Calculated properties

Crystal & Space group & Case & Method & Remark & Result \\
\hline
Pt3Sn4 & C2/m & (110) surface, 8.0 Å film & r2SCAN+SOC & - & density of states within about 0.2 eV of the Fermi level 0.484 states/eV per atom \\
RbInSe$_{2}$ & #15 & - & r2SCAN+rVV10 & - & electron density of states mass 0.24 m_e; effective density of conduction states at 300 K 3e+18 per cm³; distance to the next conduction band 0.56 eV; hole mass 1.9 m_e; hole density of states mass 6.3 m_e; effective density of valence states at 300 K 4e+20 per cm³ \\
Tl3MnPa2S6 & C2/m & - & r2SCAN+rVV10 & - & electrons per atom (filled shells, Pa 5f) 1.8; band centre from the valence band top (filled shells, Pa 5f) -1.33 eV; electrons per atom (filled shells, S 3p) 4.5; band centre from the valence band top (filled shells, S 3p) -3.95 eV \\
Ca$_{6}$IrZn & #38 & - & r2SCAN & - & net magnetic moment 0.0 μB per atom \\
Sc$_{2}$PtCu$_{2}$ & #139 & - & optB88-vdW & - & density of states within about 0.2 eV of the Fermi level 0.406 states/eV per atom \\
BaSi & #63 & free carriers (electrons) & r2SCAN+SOC & The undoped crystal's own electrons and holes change the coefficient by 10 μV/K or more up to 10²¹ per cm³ at 300 K, up to 10²¹ at 600 K and up to 10²¹ at 900 K, and the second set's often at heavier doping and lower temperature too. Those values hang on the overlap, and on giving electrons and holes the same relaxation time. r2SCAN can close a real gap. HSE06 gives these bands no gap & Seebeck coefficient at 300 K (doping 1e+18 per cm³) -3 μV/K; Seebeck coefficient at 300 K (doping 1e+19 per cm³) -4 μV/K; Seebeck coefficient at 300 K (doping 1e+20 per cm³) -5 μV/K; Seebeck coefficient at 300 K (doping 1e+21 per cm³) -11 μV/K \\
SrCa2MgSi2O8 & P-3 & - & derived from diffusion Monte Carlo on cohesion (with LDA's fixed nodes) and from the RPA on formation and cohesion (on r2SCAN's orbitals) & - & shortfall of the RPA's cohesive energy 0.25 eV per atom \\
Ca2RhPt3Ga4 & P-4m2 & - & r2SCAN & - & mean Bader charge (Ca) 1.47 e; mean Bader charge (Rh) -0.67 e; mean Bader charge (Pt) -1.38 e; mean Bader charge (Ga) 0.47 e \\
Sc$_{4}$GeTe$_{2}$Se & #10 & - & r2SCAN & - & reflectance (450 nm) 32 %; reflectance (550 nm) 35 %; reflectance (633 nm) 38 %; reflectance (650 nm) 38 % \\
alpha-Si3N4 & P31c & V on Si's site, site 6c at 0.08 0.51 0, in the growth that favours it most & r2SCAN with HSE06 band edges & - & formation energy with Fermi level at valence band top (charge +1) -0.04 eV; formation energy with Fermi level at valence band top (charge 0) 1.77 eV; formation energy with Fermi level at valence band top (charge -1) 4.83 eV; formation energy with Fermi level at valence band top (charge -2) 10.57 eV; formation energy with Fermi level at valence band top (charge -3) 16.84 eV \\
Sn$_{2}$PbSi & #160 & fixed Sn$_{2}$GeSi cell & HSE06 & - & theoretical band gap 0.0 eV \\
non-crystalline Si$_{0.51}$Sr$_{0.34}$Al$_{0.15}$O$_{1.585}$ & - & - & r2SCAN+rVV10 & a learned potential made the glass; this method failed its lab check; its conductivities tend to be low & Allen-Feldman thermal conductivity (100 K) 0.375 W/(m K); Allen-Feldman thermal conductivity (150 K) 0.490 W/(m K); Allen-Feldman thermal conductivity (200 K) 0.568 W/(m K); Allen-Feldman thermal conductivity (250 K) 0.624 W/(m K); Allen-Feldman thermal conductivity (400 K) 0.724 W/(m K); Allen-Feldman thermal conductivity (500 K) 0.760 W/(m K) \\
YAgOTe & #129 & - & r2SCAN+SOC & - & undoped carriers of each sign (900 K) 7.7e+15 per cm³ \\
Ta7Ir & Pm-3 & - & PBEsol & without LO-TO splitting & highest zone-center phonon frequency 242 cm⁻¹ \\
CoNiBe$_{2}$ & #225 & - & r2SCAN & - & density 6.60 g/cm³; energy above competing phases -4 meV/atom; cohesive energy 4.60 eV/atom; states at Fermi level 0.33 per eV per atom \\
AsPO$_{4}$ & #11 & - & r2SCAN+rVV10 & - & hole mass (along b) 0.55 m_e; hole mass (at 5° from the normal to the ab plane) 1.5 m_e; hole mass (at 5° from a) 2.8 m_e \\
La$_{4}$Pd$_{2}$Sn$_{5}$ & #12 & (110)-oriented surface, film thickness 12.9 Å & HSE06 & doubtful: it includes the strain energy of another functional's geometry & surface energy 1.1 J/m² \\
Ba2Au2Sn & Immm & (010) surface, 12.8 Å film & HSE06 & - & theoretical band gap 0.0 eV \\
ZnO(11$\bar{2}$0) [P6$_{3}$mc]/ScAl$_{3}$N$_{4}$(010) [Cm] [wurtzite (11-20)] junction & - & - & r2SCAN+rVV10 & - & work of separation 3.83 J/m²; shortest distance across 1.84 Å; interface dipole 0.80 eV \\
HfTiRuRh & #99 & Ru-99 Moessbauer spectrometry & r2SCAN & - & isomer shift against Ru metal (Ru) -0.05 mm/s; quadrupole coupling (Ru) 0.00 mm/s; field gradient Vzz (Ru) 0.045 ×10²¹ V/m²; field gradient's asymmetry (Ru) 0.00 \\
Hf36Si17C18Sb & P-6m2 & - & r2SCAN & - & bulk modulus 170 GPa \\
non-crystalline Hf–Si–O (16.7 at.% Hf, 16.7 at.% Si and 66.7 at.% O) & - & H dopant on an O site (H$_{\mathrm{O}}$), mean value for the sites sampled & r2SCAN & the same calculation in HSE06 failed its lab check; a learned potential made the glass & transition level above valence band (+1/0) 3.81 eV; transition level above valence band (0/-1) 3.65 eV; transition level above valence band (+1/-1) 3.73 eV \\
MgZr$_{4}$Se$_{8}$ & #12 & - & r2SCAN & - & width of hyperbolic range 0.78 eV; mean interband ε2 from 800 to 2500 nm 0.49 \\
HfTi$_{2}$Pd$_{4}$Sb$_{4}$ & #121 & (001)-oriented surface, terminated by a half-occupied layer of Pd, with Sb beneath, from the bulk band edges & r2SCAN & - & surface ionization energy 4.5 eV \\